Calculated properties

the Nb₀.₈Hf₀.₂O₂.₀₆N₀.₂₃/GaN insulator-semiconductor interface was studied in r2SCAN with hybrid band edges (remark: a learned potential made the glass), where its hole barrier equals 0.671 eV. Br6 Cr1 Gd1 (C2, #5) was studied in r2SCAN+U+rVV10, where its quadrupole coupling size (Cr) equals 2.23 MHz and its highest NQR line (Cr) equals 1.15 MHz. Within DFT-r2SCAN, Cl5 Mn1 Mo1 (C2/c, #15) is found to have a largest spin moment on one atom of 4.415 μB. Cl2 Cs1 I1 Li2 (P2₁/m, #11) was studied in DFT-HSE06 (remark: doubtful), where its hole mass (harmonic mean over directions) equals 2.946 m_e. I3 La2 N1 (C2/m, #12) was studied in DFT-HSE06, where its calculated least direct gap equals 2.40 eV, its calculated band gap with spin-orbit coupling equals 2.10 eV and its calculated least direct gap with spin-orbit coupling equals 2.15 eV. Electrons in O1 Se1 Zr1 (P2₁3, #198) was studied in r2SCAN + spin-orbit coupling, where its highest power factor over relaxation time (300 K) equals 19 ×10¹⁰ W/(m K² s), its highest power factor over relaxation time (600 K) equals 40 ×10¹⁰ W/(m K² s) and its highest power factor over relaxation time (900 K) equals 50 ×10¹⁰ W/(m K² s). Within DFT-r2SCAN, Dy5 Ru2 Te2 (Cmce, #64) is found to have a shear modulus of 24 GPa and a Young's modulus of 65 GPa. B2 In3 P5 (P4/mmm, #123) was studied in DFT-PBEsol, where its formation energy equals 0.45 eV/atom.